Calculated properties

We ran HSE06 on Au3Rh (Pm-3m) and found that its unit cell volume (Z = 1) is 65.95 Å³.
We ran r2SCAN+rVV10 on LiZn2Cl5 (P21) and found that its cell volume V is 372.2 Å³ and its number of atoms in the cell is 16.
We ran rev-vdW-DF2 on BN (Fmm2) and found that its volume of the conventional unit cell (8 atoms) is 72.11 Å³ and its volume per atom is 9.014 Å³.
When Sr2Nb8O11 (I4/mmm) is calculated with r2SCAN, the cell volume V (42 atoms) is 556.9 Å³.